Computed values

La5Pd6 (Cmmm, No. 65) by r2SCAN meta-GGA -> modulus of rigidity (G) 17.3 GPa, E 48.1 GPa, Poisson ratio 0.39, crystal density 8.08 g/cm³, bulk modulus 72.8 GPa, universal anisotropy index A^U 0.46
LiSiS2 (P2/m) by HSE06 hybrid DFT -> calculated smallest valence-to-conduction band separation at the same k-point 2.95 eV, crystal density 2.18 g/cm³, energy relative to the most stable decomposition products 46 meV/atom
As2Ca2SZn2 (R-3m, No. 166) by r2SCAN+rVV10 -> crystal density 4.39 g/cm³, energy relative to the most stable decomposition products 5 meV/atom, atomization energy per atom 3.71 eV per atom
CuPt6Zn3 (P21/m, No. 11) by r2SCAN meta-GGA -> Cu-site Vzz -0.36 ×10²¹ V/m², Cu NQCC (absolute value) 1.92 MHz, position of the highest-frequency peak in the copper NQR spectrum 0.963 MHz